Simulation summary

Within r2SCAN, NiSr₂Si in Cmcm is found to have a total magnetization per formula unit of 0.00 Bohr magnetons. Within r2SCAN, half-Heusler NiTiSi is found to have a magnetic moment per formula unit of 0.00 μB. CuScSi in Pnma was studied in PBE, where its net moment equals 0.00 μB/formula unit. Within r2SCAN+rVV10, AuPb₅Cl₁₂ in C2/m is found to have a total magnetization per formula unit of 0.00 Bohr magnetons. SnMnF₄ in P-1 was studied in r2SCAN+U, where its total magnetization per formula unit equals 0.00 Bohr magnetons. Ta2V2Sn2C3 in C2/m was studied in r2SCAN, where its magnetic moment per formula unit equals 0.00 μB. Al₃Fe₅ in Im-3m was studied in r2SCAN, where its total spin moment equals 11.97 μB per formula unit. 2H-molybdenum(IV) selenide was studied in r2SCAN+rVV10, where its total magnetic moment equals 0.00 μB/formula unit. Within r2SCAN, trimanganese silicide (Mn₃Si) in Pm-3m is found to have a net magnetic moment of 1.54 μB per formula unit. NiCs₂O₃ in C2/m was studied in r2SCAN, where its total spin moment equals 0.00 μB/formula unit. Within r2SCAN, TiP-type zirconium monoarsenide is found to have a total magnetic moment of 0.00 μB per formula unit. ZnCoOSe in P3m1 was studied in PBEsol (remark: another spin order may be lower), where its magnetic moment per formula unit equals 2.80 μB. Ga₄AgP₃Se₂ in R3m was studied in r2SCAN+rVV10, where its magnetic moment per formula unit equals 0.00 μB. ScCuGa in Imm2 was studied in r2SCAN, where its total spin moment equals 0.00 μB per formula unit. Co2PtPd in Pmmm was studied in PBE (remark: another spin order may be lower), where its magnetic moment equals 4.41 μB per formula unit. Within r2SCAN, Mg₃AsI₃ in P-3m1 is found to have a magnetic moment of 0.00 μB/formula unit.